Computed values

crystal; space group; theory; remark; result
Sc2ZrZn; No. 123; DFT (LDA); -; "unit-cell volume 77.60 Å³; number of atoms in the cell 4; volume per atom 19.40 Å³"
In2GaAl2P5; R3m; DFT-PBEsol; -; unit-cell volume (hexagonal axes, 30 atoms) 668.6 Å³
Na2InGaSe4; No. 121; r2SCAN+D3(BJ)-ATM+SOC; -; "unit-cell volume 450.1 Å³; number of formula units Z 2"
SnPbZr2O6; No. 25; MACE-MPA-0 (machine-learned potential); -; unit cell volume (Z = 1) 151.8 Å³
2H delafossite GaCuO2; -; r2SCAN+D3(BJ)-ATM; -; volume of the unit cell (8 atoms) 86.48 Å³
Ba2Zn4AlSn3; No. 115; PET-MAD-S 1.6 (machine-learned potential); -; volume of the conventional unit cell (Z = 1) 246.2 Å³
BaLaNbVO6; No. 82; DFT-r2SCAN; -; unit cell volume (Z = 2) 261.2 Å³
In7AlAs8; F-43m; r2SCAN+rVV10; -; "unit cell volume (64 atoms) 1752 Å³; volume per atom 27.38 Å³"
Y3BiO6; No. 142; r2SCAN+rVV10; -; "unit cell volume 2389 Å³; number of atoms in the cell 160"
ordered Na0.5Li0.5GeSiN3; No. 8; DFT (LDA); -; "cell volume 261.1 Å³; number of atoms in the cell 24"
barium monoferrite (BaFe2O4); No. 36; r2SCAN+U; -; "unit cell volume (Z = 8) 872.5 Å³; volume per atom 15.58 Å³"
Ni2Cu3Al4In; No. 8; DFT-r2SCAN; -; unit cell volume (Z = 2) 279.0 Å³
Ta3MoW2N6; No. 143; DFT-PBEsol; -; "unit cell volume (Z = 1) 132.3 Å³; volume per atom 11.02 Å³"
Bi5Sb3Se12; No. 6; GFN1-xTB (tight binding); doubtful: it relaxed to a cell whose proportions differ from the given one's by over 8%; unit cell volume (Z = 1) 488.6 Å³
TlCaF3; No. 221; DFT-r2SCAN; -; "volume of the unit cell 87.70 Å³; number of atoms in the cell 5"
CdPdF4; P21/c; DFT-r2SCAN; -; "cell volume 158.9 Å³; number of formula units Z 2; volume per atom 13.24 Å³"
BeZnS2; No. 156; PET-OMAD-S (machine-learned potential); -; volume of the conventional unit cell (4 atoms) 66.75 Å³
TiAl5; Amm2; WC; -; cell volume V (12 atoms) 192.8 Å³
Dy3SbO3; C2/m; r2SCAN+rVV10; -; "volume of the unit cell 511.3 Å³; number of formula units Z 4"
Sr2ScNbO6; No. 123; DFT-r2SCAN; -; "unit cell volume 133.1 Å³; number of formula units Z 1"
Mo2Si3C5; No. 160; DFT-r2SCAN; -; unit cell volume (hexagonal axes, 30 atoms) 340.6 Å³
TaTiW3; No. 107; DFT-PBEsol; -; "unit cell volume 159.5 Å³; number of atoms in the cell 10; volume per atom 15.95 Å³"
BaTiO3; P63/mmc; SevenNet-l3i5 (machine-learned potential); -; "conventional cell volume 152.6 Å³; number of formula units Z 2"
Ge2STe3; No. 8; rVV10; -; "cell volume 394.7 Å³; number of formula units Z 2"
CsMnOsO6; No. 162; PET-OMat-S (machine-learned potential); -; "cell volume V (18 atoms) 315.0 Å³; volume per atom 17.50 Å³"
V3Co2; No. 15; r2SCAN+rVV10; -; "volume of the conventional unit cell 236.4 Å³; number of formula units Z 4"
Sc2Co9Ga; P4/mmm; MACE-MPA-0 (machine-learned potential); -; "unit cell volume 149.6 Å³; number of atoms in the cell 12; volume per atom 12.47 Å³"
Ti2Ru3AgAl2; I-4m2; vdW-DF3-opt1; -; unit-cell volume (16 atoms) 227.7 Å³
AuCu2GeTe4; No. 40; SevenNet-0 (machine-learned potential); -; unit-cell volume (32 atoms) 903.6 Å³
Ba4PC; No. 10; DFT-PBEsol; -; "unit cell volume 255.1 Å³; number of atoms in the cell 6; volume per atom 42.52 Å³"
SnMoO3F2; No. 1; DFT-r2SCAN; -; "cell volume (7 atoms) 110.2 Å³; volume per atom 15.75 Å³"
TiTaNbMo6; No. 42; DFT-PBEsol; -; conventional cell volume (36 atoms) 567.5 Å³